Simulation summary

Within r2SCAN shifted to the HSE06 gap, lithium protactinium sulfide (Li4Pa3S8) (space group C2, no. 5) is found to have a refractive index at long wavelengths of 2.22, an electronic permittivity of 4.92, a refractive index at 589 nm of 2.46, a birefringence at long wavelengths of 0.199, a birefringence at 589 nm of 0.451 and an onset of direct absorption at 1 per μm of 1.98 eV. nickel iron tantalum oxide (Ni2FeTaO6) (space group R3, no. 146) was studied in r2SCAN+U shifted to the HSE06 gap, where its refractive index at long wavelengths equals 2.20, its electronic permittivity equals 4.84, its refractive index at 589 nm equals 2.28, its birefringence at long wavelengths equals 0.050, its birefringence at 589 nm equals 0.055 and its Abbe number equals 19. Within r2SCAN shifted to the HSE06 gap, RbUO2(NO3)3 (space group R-3c) is found to have a refractive index at long wavelengths of 1.65, an electronic permittivity of 2.72, a refractive index at 589 nm of 1.67, a birefringence at long wavelengths of 0.153, a birefringence at 589 nm of 0.171 and a Abbe number of 38. Within r2SCAN shifted to the HSE06 gap + spin-orbit coupling, Bi2InS4I (space group C2/m, no. 12) is found to have a refractive index at long wavelengths of 3.14, an electronic permittivity of 9.88, a refractive index at 589 nm of 3.78, a birefringence at long wavelengths of 0.313, a birefringence at 589 nm of 0.482 and an onset of direct absorption at 1 per μm of 1.70 eV. potassium indium titanium bromide (KIn2TiBr6) (space group P-1, no. 2) was studied in r2SCAN+U+rVV10 shifted to the HSE06 gap, where its refractive index at long wavelengths equals 2.03, its electronic permittivity equals 4.10, its refractive index at 589 nm equals 2.14, its birefringence at long wavelengths equals 0.061, its birefringence at 589 nm equals 0.088 and its onset of direct absorption at 1 per μm equals 2.47 eV. Within r2SCAN shifted to the HSE06 gap, Li9NS3 (space group Pm-3m, no. 221) is found to have a refractive index at long wavelengths of 2.02, an electronic permittivity of 4.08, a refractive index at 589 nm of 2.08, a Abbe number of 22, an onset of direct absorption at 1 per μm of 3.69 eV and a computed onset above band gap of 0.19 eV. Within r2SCAN shifted to the HSE06 gap, cesium thallium mercury fluoride (Cs2TlHg2F7) (space group I4/mmm, no. 139) is found to have a refractive index at long wavelengths of 1.68, an electronic permittivity of 2.84, a refractive index at 589 nm of 1.71, a birefringence at long wavelengths of 0.006, a birefringence at 589 nm of 0.006 and a Abbe number of 34. Rb3Ga2F9 (space group P63/mmc) was studied in r2SCAN shifted to the HSE06 gap, where its refractive index at long wavelengths equals 1.42, its electronic permittivity equals 2.01, its refractive index at 589 nm equals 1.42, its birefringence at long wavelengths equals 0.007, its birefringence at 589 nm equals 0.007 and its Abbe number equals 100. MnGa2Br6Cl2 (space group C2/m) was studied in r2SCAN+U+rVV10 shifted to the HSE06 gap, where its refractive index at long wavelengths equals 1.85, its electronic permittivity equals 3.41, its refractive index at 589 nm equals 1.89, its birefringence at long wavelengths equals 0.064, its birefringence at 589 nm equals 0.070 and its Abbe number equals 29. Within r2SCAN+rVV10 shifted to the HSE06 gap, strontium tin telluride (SrSn2Te3) (space group P-3m1, no. 164) is found to have a refractive index at long wavelengths of 3.92, an electronic permittivity of 15.4, a refractive index at 589 nm of 5.55, a birefringence at long wavelengths of 0.266, a birefringence at 589 nm of 0.580 and an onset of direct absorption at 1 per μm of 1.32 eV. Within r2SCAN shifted to the HSE06 gap, NiMo2Re2S8 (space group Imm2) is found to have a refractive index at long wavelengths of 3.43, an electronic permittivity of 11.8, a refractive index at 589 nm of 3.74, a birefringence at long wavelengths of 0.098, a birefringence at 589 nm of 0.628 and an onset of direct absorption at 1 per μm of 1.65 eV. lanthanum plutonium nitride (La2PuN4) (space group Pbam, no. 55) was studied in r2SCAN shifted to the HSE06 gap, where its refractive index at long wavelengths equals 3.06, its electronic permittivity equals 9.34, its birefringence at long wavelengths equals 0.474, its birefringence at 589 nm equals 2.170, its onset of direct absorption at 1 per μm equals 1.72 eV and its computed onset above band gap equals 0.02 eV.